First-principles data

- Ac₂ScVO₆ [P2₁/c]: r2SCAN+U Sc 3d orbital occupancy per atom 1.2, DOS-weighted average of E − E_VBM over occupied Sc 3d states -4.30 eV, Ac 6d orbital occupancy per atom 1.1, DOS-weighted average of E − E_VBM over occupied Ac 6d states -4.25 eV, Ac 5f orbital occupancy per atom 0.4, DOS-weighted average of E − E_VBM over occupied Ac 5f states -3.70 eV
- AcCoSbO6 [C2]: r2SCAN+U shifted to the HSE06 gap n(0) 2.14, optical permittivity ε_opt 4.58, refractive index at a wavelength of 589 nm 2.25, long-wavelength birefringence 0.106, birefringence Δn at 589 nm 0.140, constringence 12
- LaNiCu₂ [P1̄]: r2SCAN nearest-neighbour spacing d(Ni–Ni) 2.40 Å, Ni–Cu nearest-neighbor distance 2.46 Å, La–Ni nearest-neighbor distance 2.92 Å
- PdGaF₅ [Immm]: r2SCAN magnetic moment 0.00 μB per atom
- La₆P₃SeS₂ [C2/m]: r2SCAN+rVV10 enthalpy of formation -2.17 eV per atom
- Sc₂CuAg₃Al₆ [P6̄m2]: OFR2 electronic density of states near the Fermi level (within about 0.4 eV) 0.312 states/eV per atom
- Tl₂ZrI₈ [C2/m]: r2SCAN+rVV10 average net Bader charge per Tl atom 0.62 e, average net Bader charge per Zr atom 2.04 e, average net Bader charge per I atom -0.41 e
- Cs₂SO₃ [P3̄m1]: HSE06 calculated lowest direct bandgap 5.65 eV, calculated E_gap with SO coupling 5.57 eV
- Sn4SiTe6 [Cc]: r2SCAN+rVV10 principal component of the electric field gradient at the silicon site -1.26 ×10²¹ V/m², EFG asymmetry (Si) 0.69
- LaNiCu11 [C2/m]: r2SCAN optical reflectivity R at 450 nm 53 %, optical reflectivity R at 550 nm 63 %, optical reflectivity R at 633 nm 66 %, optical reflectivity R at 650 nm 66 %
- vacancy-ordered double perovskite Cs2SnBr6 [Fm-3m], at 300 K: r2SCAN+rVV10 lattice component of thermal conductivity (κ_l) 0.50 W m⁻¹ K⁻¹, isotopically pure κ_ph 0.50 W m⁻¹ K⁻¹, phonon thermal conductivity κ_ph in grains of size 100 nm 0.44 W m⁻¹ K⁻¹, phonon thermal diffusivity D_ph 0.43 mm²/s, C_V/V 1.16 MJ/(m³ K), heat-capacity-weighted anharmonic linewidth (% of frequency) 5.6
- CuHg₂BSe₂S₂ [Pmn2₁]: HSE06 calculated smallest valence-to-conduction band gap at the same k-point 1.232 eV, directional harmonic mean hole mass ⟨1/m_h*⟩⁻¹ 0.313 m0
- Ge₃SSe₂Te₃ [P3m1]: r2SCAN+rVV10 electronic density of states near the Fermi level (within about 0.2 eV) 0.556 states/eV per atom
- CdZnO2 [Pna21]: r2SCAN static dielectric constant 11.1
- SrGa2S4 [I422]: HSE06+BSE refractive index at 589 nm including excitonic effects 2.469
- FrDyTe₄ [P4/nbm]: HSE06 (remark: 4f levels left out) calculated electronic band gap 0.68 eV
- Co6HfGe4 [P-6m2]: PBEsol electronic density of states near the Fermi level (within about 0.4 eV) 0.782 states/eV per atom
- Li₂H₄TeO₆ [C2/m], (110) surface: r2SCAN+rVV10 surface energy σ 0.23 J m⁻²
- ordered Ba₀.₅Ca₀.₅O [Pnma], Ca_Ba defect: r2SCAN with HSE06 band edges (+1/0) thermodynamic transition level above the valence band edge 0.65 eV, (+1/0) thermodynamic transition level below the conduction band edge 3.62 eV
- LaYO₃ (100) [Pnma] covered by SrZrO₃ (001) [Pnma]: r2SCAN+rVV10 with HSE06 band edges valence band discontinuity ΔE_v (positive if higher in SrZrO₃) -0.504 eV, conduction band discontinuity ΔE_c (positive if higher in SrZrO₃) -1.56 eV
- CuI2 [P42/nmc]: r2SCAN+rVV10 magnetic moment 0.00 μB per atom
- Bi₃SbTe₆ [R3̄m], n-type carriers: r2SCAN + spin-orbit coupling (remark: The undoped crystal's own electrons and holes change the coefficient by 10 μV/K or more up to 10¹⁹ per cm³ at 300 K, up to 10¹⁹ at 600 K and up to 10²⁰ at 900 K, and the second set's often at heavier doping and lower temperature too. Those values, of which some even have their sign reversed, hang on the gap, and on giving electrons and holes the same relaxation time. r2SCAN usually makes a gap too narrow. HSE06 gives these bands a gap of 0.12 eV) thermopower S with 1e+18 carriers/cm³ at 600 K 23 uV/K, thermopower S with 1e+19 carriers/cm³ at 600 K -33 uV/K, thermopower S with 1e+20 carriers/cm³ at 600 K -97 uV/K
- Cu₄O(PO₄)₂ [Pnma]: r2SCAN n-type DOS effective mass 3.7 m0, effective conduction band density of states (300 K) 1.8e+20 cm⁻³, gap to the next-higher conduction band in the same spin channel 0.05 eV, separation between the spin-up and spin-down conduction band minima 0.00 eV, effective mass (holes) 9.7 m0, m*_DOS,h 9.3 m0
- Cs₂MnSiS₄ [Fddd]: r2SCAN+rVV10 shifted to the HSE06 gap n(0) 1.93, optical permittivity ε_opt 3.71, refractive index at a wavelength of 589 nm 1.98, long-wavelength birefringence 0.111, birefringence Δn at 589 nm 0.126, constringence 26